We ran GFN1-xTB (tight binding) on Ge5C3 in P3m1 (remark: doubtful: this method may have relaxed the cell to another structure than the given one) and found that its cell volume V (8 atoms) is 138.7 Å³.
When LaFeGa2O6 in I-42m is calculated with MACE-MPA-0 (machine-learned potential), the conventional cell volume (20 atoms) is 226.9 Å³ and the volume per atom is 11.35 Å³.
We ran DFT-PBE on La₆WO₁₂ in R3̄, #148 and found that its unit cell volume (hexagonal axes) is 925.1 Å³ and its number of formula units Z is 3.
When Mg₃O₂(SeO₃) in P2₁/c, #14 is calculated with r2SCAN+rVV10, the unit cell volume (36 atoms) is 376.6 Å³ and the volume per atom is 10.46 Å³.
When V₃AlBi in R3m, #160 is calculated with r2SCAN+rVV10, the volume of the unit cell (hexagonal axes, 120 atoms) is 2209 Å³.
We ran DFT-r2SCAN on Nb3Mo5 in P4mm and found that its unit cell volume is 131.5 Å³ and its number of atoms in the cell is 8.
We ran DFT-r2SCAN on SrNbO₃ in P4/mbm, #127 and found that its unit cell volume is 130.9 Å³ and its number of formula units Z is 2.
We ran DFT-r2SCAN on rock-salt zirconium carbide in Fm3̄m, #225 and found that its volume of the unit cell (Z = 4) is 104.6 Å³.